Compound  Space group  Theory  Remark  Highest optical phonon frequency at Γ [cm⁻¹]
TiMo2  I4/mmm  MACE-MPA-0 (machine-learned potential)  without LO-TO splitting  247